Calculated properties

When MgNi$_{2}$TeO$_{6}$ (P2$_{1}$/c, monoclinic) is calculated with r2SCAN+U and HSE06, the low-frequency dielectric constant is 16.3.

When Ac$_{3}$O$_{4}$At (P4/mmm, tetragonal) is calculated with r²SCAN, the energy above the ground-state hull is 0.0 meV atom⁻¹, the density is 8.36 g/cm3 and the formation energy with SOC is -3.334 eV per atom.

When Tl$_{2}$ZrBr$_{5}$F (I4mm, tetragonal) is calculated with r2SCAN+rVV10, the electron occupation of the 6s subshell per thallium atom is 2.0, the thallium 6s band centre (filled states only, valence band top at zero) is -3.66 eV, the electron occupation of the 6p subshell per thallium atom is 0.5, the thallium 6p band centre (filled states only, valence band top at zero) is -2.17 eV, the electron occupation of the 4d subshell per zirconium atom is 2.0 and the zirconium 4d band centre (filled states only, valence band top at zero) is -3.04 eV.

We ran r²SCAN on NbPdSi (Pnma) and found that its ⟨q$_{Bader}$⟩(Nb) is 1.14 e, its ⟨q$_{Bader}$⟩(Pd) is -0.93 e and its ⟨q$_{Bader}$⟩(Si) is -0.21 e.

We ran r2SCAN+rVV10 on the YIr$_{2}$ (100) [Fd-3m]/Ir$_{2}$P (100) [Fm-3m] interface and found that its work of separation is 4.54 J/m², its shortest interatomic distance across the interface is 2.60 angstrom and its contact potential V$_{c}$ is -2.01 eV.

When Cu$_{2}$BeSiTe$_{4}$ (I-42m, tetragonal) is calculated with HSEsol (remark: without LO-TO splitting), the ω$_{max}$(Γ) is 483 cm^-1.

When Rb2InGaAs2O (Cm) is calculated with GGA-PBEsol, the volume is 25.6 Å^3/atom.

When amorphous Sn50Si30W20 oxide is calculated with r2SCAN+rVV10 (remark: a learned potential made the glass; this method failed its lab check; its conductivities tend to be low), the Allen-Feldman thermal conductivity at 100 K is 0.310 W m-1 K-1, the Allen-Feldman thermal conductivity at 150 K is 0.395 W m-1 K-1, the Allen-Feldman thermal conductivity at 200 K is 0.449 W m-1 K-1, the Allen-Feldman thermal conductivity at 250 K is 0.487 W m-1 K-1, the Allen-Feldman thermal conductivity at 400 K is 0.555 W m-1 K-1 and the Allen-Feldman thermal conductivity at 500 K is 0.578 W m-1 K-1.

When W on Hf's site next to a vacancy of Hf in monoclinic HfO2 (P21/c) is calculated with r²SCAN (remark: W_Hf–v_Hf(-4) may not be converged; W_Hf–v_Hf can rearrange into a lower defect), the ε(4−/3−) − E$_{v}$ is 3.89 eV.

When Tl$_{5}$Nb$_{2}$S$_{4}$Cl$_{9}$ (Immm, orthorhombic) is calculated with r2SCAN+rVV10, the K/G is 2.49, the longitudinal sound velocity is 2.73 km s⁻¹, the speed of sound (transverse waves) is 1.40 km s⁻¹, the average acoustic velocity is 1.56 km s⁻¹, the Θ$_{D}$ is 158 K and the κ$_{min}$ is 0.35 W m-1 K-1.

We ran r2SCAN+rVV10 on Ba$_{2}$YGeSe$_{5}$ (Cmc2$_{1}$, orthorhombic) and found that its volume is 29.5 Å^3/atom.

We ran r²SCAN on the (010) surface of La2GaN3 (C2/c) (ending in 2 La over 2 N) and found that its surface formation energy is 1.09 J/m².